Calculated properties

| Compound | Space group | Theory | Result |
|---|---|---|---|
| TmAgSe2 | No. 113 | PBEsol | unit cell volume (Z = 2) 186.1 Å³; volume per atom 23.26 Å³ |
| LaCuBiAs | No. 129 | PBEsol | unit cell volume 184.3 Å³; number of formula units Z 2; volume per atom 23.04 Å³ |
| PtTi15O32 | No. 69 | r²SCAN | unit cell volume 2004 Å³; number of atoms in the cell 192; volume per atom 10.44 Å³ |
| CsAgZnTe2 | No. 119 | mBEEF | unit cell volume 330.4 Å³; number of formula units Z 2; volume per atom 33.04 Å³ |
| Ag3AsTe2S2 | No. 5 | r²SCAN+rVV10 | unit cell volume 397.9 Å³; number of atoms in the cell 16; volume per atom 24.87 Å³ |
| TiNbO4 | I-4m2 | SevenNet-0 (machine-learned potential) | unit cell volume 152.1 Å³; number of atoms in the cell 12 |
| CrVSbO8 | No. 20 | r²SCAN+rVV10 | unit cell volume (Z = 4) 700.0 Å³ |
| Bi8Se9 | R-3m | r²SCAN+rVV10 | unit cell volume (hexagonal axes) 1518 Å³; number of atoms in the cell 51 |
| MgAl2O4 spinel | Fd-3m | r²SCAN | unit cell volume (56 atoms) 527.0 Å³ |
| ZrNbCl6 | No. 225 | PBEsol | unit cell volume 930.7 Å³; number of formula units Z 4; volume per atom 29.09 Å³ |
| LuFe2CoC | No. 123 | r²SCAN | unit cell volume 62.97 Å³; number of atoms in the cell 5 |
| ZrSiO4 | No. 141 | MACE-MPA-0+D3(BJ) (machine-learned potential) | unit cell volume 268.4 Å³; number of formula units Z 4 |
| Na2NiH6 | Fm-3m | r²SCAN | unit cell volume 347.0 Å³; number of atoms in the cell 36; volume per atom 9.640 Å³ |
| chalcopyrite CuInS2 | No. 122 | AM05 | unit cell volume (16 atoms) 340.0 Å³ |
| CsTlTi2O5 | No. 8 | HSE06 | unit cell volume 319.5 Å³; number of atoms in the cell 18 |
| B1 YS | - | vdW-DF2 | unit cell volume 181.2 Å³; number of formula units Z 4 |
| W3NbS4Se4 | P3m1 | PBE+D3(BJ) | unit cell volume 226.0 Å³; number of formula units Z 1 |
| α-Li2IrO3 | - | LAK | unit cell volume (Z = 4) 222.7 Å³; volume per atom 9.280 Å³ |
| BaCaMg | No. 107 | PBEsol | unit cell volume 237.8 Å³; number of atoms in the cell 6; volume per atom 39.63 Å³ |
| BaSn2 | No. 164 | rev-vdW-DF2 | unit cell volume (Z = 1) 106.1 Å³; volume per atom 35.36 Å³ |
| Al2InSb3 | No. 36 | PBEsol | unit cell volume (Z = 4) 741.9 Å³; volume per atom 30.91 Å³ |
| LaRhIn | No. 11 | r²SCAN | unit cell volume (18 atoms) 418.0 Å³ |
| NbTi2SnS8 | No. 5 | rVV10 | unit cell volume (Z = 2) 509.5 Å³ |
| Sc6C | No. 162 | HSE12s | unit cell volume 158.1 Å³; number of atoms in the cell 7 |